First-principles data

Calculations on monoclinic Sn₂HfS₅Se (Cm) with LDA (remark: doubtful: it includes the strain energy of another functional's geometry) yield a ΔE_mix vs. Cm Hf₃S₅Se and Cm Sn₃S₅Se of 36.44 meV atom⁻¹.